First-principles data

Crystal, Space group, Method, Result
AlMoTi2, "Fm-3m, no. 225", EAM (force field), unit-cell volume (16 atoms) 280.1 Å³
Ga9Rh2Y3, "Immm, no. 71", r²SCAN, unit-cell volume (28 atoms) 493.1 Å³
MoWGe2Si2, "Amm2, no. 38", PET-MAD-S 1.6 (machine-learned potential), unit-cell volume 169.7 Å³; number of formula units Z 2
CoFeGeSi, "P21, no. 4", PET-OMat-S (machine-learned potential), unit-cell volume 93.86 Å³; number of formula units Z 2
MnCrHf2, "Fm-3m, no. 225", r²SCAN, unit-cell volume 267.1 Å³; number of atoms in the cell 16
Na2PbPBr, Cmmm, r²SCAN, unit-cell volume 287.5 Å³; number of atoms in the cell 10
AlGa3P4, "P-43m, no. 215", r²SCAN, unit-cell volume 162.8 Å³; number of formula units Z 1
ordered W0.25Mo0.75N, "Cmm2, no. 35", HSE, unit-cell volume (16 atoms) 158.5 Å³